DFT results

r2SCAN meta-GGA gives Ca2Au2ZnIn3 [Cm] a V/N of 23 A^3/atom.
mBEEF predicts that SnGeSTe [Pm] (-1% biaxial strain in the (100) plane) has a V/N of 28 A^3/atom.
PET-OMat-S (machine-learned potential) predicts that TiIrGa5 [P4/mmm] has a V/N of 17 A^3/atom.
DFT-LDA gives AgCuBr6 [R-3] a V/N of 24 A^3/atom.
MACE-MPA-0 (machine-learned potential) gives W2Co3Ni3 [R32] ((0001) biaxial strain, ε = +2.25%) a V/N of 12 A^3/atom.
HISS gives magnesium indium selenide (MgIn2Se4) [I-42m] ((110) biaxial strain, ε = -0.8%) a V/N of 28 A^3/atom.
r2SCAN meta-GGA predicts that RbBa2I5 [P21/c] has a V/N of 46 A^3/atom.
r2SCAN meta-GGA gives magnesium carbodiimide (MgCN2) [I-42d] a V/N of 14 A^3/atom.